Calculated properties

Rb$_2$LiCmCl$_6$ in Fm-3m; r²SCAN+rVV10; calculated band gap with SOC: 3.55 eV
NaLaTi2O6 in R3; DFT (PBEsol); lowest Γ-point phonon frequency excluding acoustic modes (imaginary reported as negative): 24.56 cm^-1; average high-frequency dielectric constant: 6.421; direction-averaged n(0): 2.534; double refraction (n$_e$ − n$_o$): -0.050
Hf$_6$FeSi$_2$ in P-62m; DFT (r2SCAN); average spin moment per Fe atom including induced moments: 2.31 Bohr magnetons
SrCaPt10 in Pmmm; DFT (r2SCAN); calculated E$_{gap}$: 0.0 eV
CrCo$_4$ in I4/m; MACE-MPA-0 (machine-learned potential); atomic volume: 11 Å³/atom
NiCu$_2$Si in I4/mmm; hybrid DFT (HSE06); atomic volume: 11 Å³/atom
SrAgSeF in P4/nmm; a fit to the RPA's screening (on r²SCAN's bands); range-separation parameter μ: 1.31 Å⁻¹
Rb$_2$GaF$_5$ in P4/mmm; DFT (r2SCAN); atomic volume: 19 Å³/atom
perovskite DyGaO$_3$(121) surface; r²SCAN+U (remark: 4f levels left out); surface ionisation energy: 6.6 eV
HP3-SiS$_2$, strained +1.12% in shear between [110] and [001]; DFT (r2SCAN); E$_{strain}$: 0.317 meV per atom; τ$_{shear}$: 0.406 GPa
AsSeCl in P3m1, +1.5% biaxial strain in the (0001) plane; vdW-DF-C09 (remark: without LO-TO splitting); highest Γ-point phonon frequency: 274 cm^-1
BaErCuSe$_3$ in Cmcm; DFT (r2SCAN); mean ε$_∞$: 6.80; ⟨ε$_{static}$⟩: 14.5; mean polar optical phonon energy: 22 meV; average phonon energy: 15 meV
Tl$_3$OsF$_8$ in P6$_3$mc; DFT (r2SCAN); conduction-band density-of-states effective mass: 18 m_0; effective density of states in the conduction band at 300 K: 1.9e+21 per cm³; CB1–CB2 separation within the CBM spin channel: 0.00 eV; hole eff. mass: 3.5 m_0; hole DOS mass m$_{dh}$: 6.2 m_0; N$_V$ (300 K): 3.9e+20 per cm³
amorphous Ga2O3, holes trapped by the film itself; hybrid DFT (HSE06) (remark: this method missed its lab check; a learned potential made the glass); standard deviation over sites of the vertical charge transition level above the VBM, charge +1 to 0: 0.26 eV
ordered InP$_{0.5}$Sb$_{0.5}$ in Ima2, neutral missing In atom (V$_{\mathrm{In}}$) (next to 2 P and 2 Sb), 32 atoms per supercell, pure elements as reference; hybrid DFT (HSE06) (remark: doubtful: it includes the strain energy of another functional's geometry); formation energy E$_f$: 3.1 eV
YSc$_3$O$_6$ in P2$_1$/m, interstitial O (O$_{\mathrm{i}}$); r²SCAN with HSE06 band edges (remark: further charges may be stable); ZPL energy for electron capture by the -1 charge state: 2.40 eV; lattice relaxation energy for electron capture by the -1 charge state: 1.45 eV; ⟨ħω⟩ (e⁻ capture, initial q = -1): 63 meV; lower bound on the Huang–Rhys factor S for electron capture in charge state -1: 23.2; classical barrier for electron capture by multiphonon emission at a center of charge -1: 0.15 eV; E$_{em}$ (radiative e⁻ capture, initial charge -1): 0.94 eV
Al$_4$PAs$_2$Sb in P-4m2; DFT (PBEsol); m$_e$*: 0.28 m_0
LiCr(CO$_3$)(SO$_4$) in P2$_1$; r²SCAN+U; E$_{hull}$: 64 meV per atom; density: 2.37 g/cc
Sc$_4$Rh$_5$In in P4/mmm; DFT (r2SCAN); electric field gradient V$_{zz}$ at In: -4.49 ×10²¹ V/m²; indium electric field gradient (EFG) asymmetry parameter: 0.00; absolute value of the nuclear quadrupole coupling constant of indium: 83.9 MHz; highest In NQR frequency: 14.0 MHz
chalcopyrite MgSnAs$_2$; full matrix elements in PBEsol, on HSE06's bands; μ$_e$ from full e–ph matrix elements: 3700 cm2/V·s
Bi$_3$CuO$_6$(110) surface in P2/m, terminated by O over O and BiO, from the bulk band edges; hybrid DFT (HSE06); surface ionisation energy: 6.2 eV
BaCa$_2$MgSi$_2$O$_8$ in P-3, Li-on-Ca substitution (Li$_{\mathrm{Ca}}$); r²SCAN with HSE06 band edges (remark: further charges may be stable); PL band width W(300 K) for electron capture by the 0 state: 0.78 eV
hexagonal InGaO$_3$; DFT (PBEsol); ΔH$_f$: -1.8 eV per atom
YV$_6$Sn$_2$Ge$_4$ in P6/mmm; DFT (r2SCAN); Fermi-level DOS including spin-orbit effects: 0.26 per eV per atom
BaAl$_2$As$_2$ in P2$_1$/c; r²SCAN+rVV10; stiffness matrix element C$_{44}$: 41.6 GPa; stiffness matrix element C$_{55}$: 37.2 GPa; stiffness matrix element C$_{66}$: 28.0 GPa; stiffness matrix element C$_{15}$: -18.0 GPa; stiffness matrix element C$_{25}$: 9.5 GPa; stiffness matrix element C$_{35}$: -3.0 GPa
Sr$_2$Al$_2$GeO$_7$ in P2$_1$; DFT (r2SCAN); aluminum 3p occupation number per atom: 0.7; occupied Al 3p band centre relative to the VBM: -2.98 eV; germanium 4s occupation number per atom: 0.5; occupied Ge 4s band centre relative to the VBM: -7.11 eV; germanium 4p occupation number per atom: 1.0; occupied Ge 4p band centre relative to the VBM: -4.09 eV
Cu2MgO4 in I41/amd; DFT (r2SCAN); c$_v$ at 298 K: 0.591 J g⁻¹ K⁻¹
Y$_3$AgGa$_3$ in C2/m; DFT (r2SCAN); real relative permittivity (n² − k²) at 633 nm: -2.6; optical dielectric constant (imaginary part, 633 nm): 14
Y$_4$Ni$_3$MnO$_{12}$ in P-1; r²SCAN+U; conduction-band density-of-states effective mass: 1.6 m_0; effective density of states in the conduction band at 300 K: 4.9e+19 per cm³; CB1–CB2 separation within the CBM spin channel: 0.19 eV; separation between E$_c$↑ and E$_c$↓: 1.23 eV; hole eff. mass: 1.2 m_0; hole DOS mass m$_{dh}$: 1.1 m_0
Sr$_5$ZnIn$_4$ in P4/mmm; DFT (r2SCAN); intensity reflection coefficient at 450 nm: 60 %; intensity reflection coefficient at 550 nm: 59 %; intensity reflection coefficient at 633 nm: 61 %; intensity reflection coefficient at 650 nm: 62 %
Fm-3m Rb2S(110) on Fddd BaAu2P4(001); r²SCAN+rVV10; closest atomic contact across the interface: 2.22 Å
C$_6$H$_{14}$ClEuN$_{10}$O$_7$ in P-1; r²SCAN+rVV10; magnetic moment per atom: 0.0 μB per atom